| compound | symmetry | method | result |
|---|---|---|---|
| MgBeSi₂P₄ | I-4, no. 82 | DFT (r2SCAN) | percent change of axes for 1 percent of volume (a) 0.35; percent change of axes for 1 percent of volume (c) 0.30 |
| BaAg2SnTeSe3 | P1 | r2SCAN+rVV10 | gap slope with pressure -89.1 meV/GPa; computed gap slope with log volume 2.64 eV; computed least direct gap slope with log volume 2.64 eV; hydrostatic bulk modulus 29.6 GPa |
| rock-salt NiO (100)/monoclinic Al₂O₃ (100) | - | r2SCAN+rVV10 | work of separation 2.19 J/m²; shortest distance across 1.93 Å; interface dipole -0.477 eV |
| Mo₂N₃ | P6₃/mcm, no. 193 | DFT (r2SCAN) | density 7.78 g/cm³; cohesive energy 5.63 eV/atom; states at Fermi level 0.043 per eV per atom |